compound	space group	system	theory	result
ordered Hg0.5Cd0.5S	Pna2_1	antisite S on the Hg sublattice (SHg)	r²SCAN+rVV10 with HSE06 band edges	transition level ε(+2/+1) measured from the VBM 0.29 eV; transition level ε(+2/+1) measured down from the CBM 1.03 eV; transition level ε(+1/0) measured from the VBM 0.56 eV; transition level ε(+1/0) measured down from the CBM 0.76 eV; transition level ε(0/−2) measured from the VBM 1.30 eV; transition level ε(0/−2) measured down from the CBM 0.02 eV
Na2SrBe2F8	R-3m	-	DFT-r2SCAN	Sr quadrupolar coupling constant C_Q (absolute value) 89.1 MHz; maximum strontium nuclear quadrupole resonance (NQR) frequency 14.9 MHz; electric field gradient (EFG) V_zz at beryllium nuclei 0.029 ×10²¹ V/m²; electric field gradient asymmetry η at the beryllium nucleus 0.00; Be quadrupolar coupling constant C_Q (absolute value) 0.037 MHz; maximum beryllium nuclear quadrupole resonance (NQR) frequency 0.018 MHz